Calculations on tetragonal GaInAu2Sr (I-4m2) with DFT (r2SCAN) yield a states at Fermi level with spin-orbit coupling of 0.48 per eV per atom.

Calculations on monoclinic BiBaKPoO6 (P2_1/m) with DFT (r2SCAN) yield a states at Fermi level with spin-orbit coupling of 0.12 per eV per atom.

With DFT (r2SCAN), we obtain for cubic InAuPdTi (F-43m) a states at Fermi level with spin-orbit coupling of 0.57 per eV per atom.

Calculations on trigonal Pb2Cd2EuSr (P3m1) with DFT (r2SCAN) yield a states at Fermi level with spin-orbit coupling of 0.15 per eV per atom.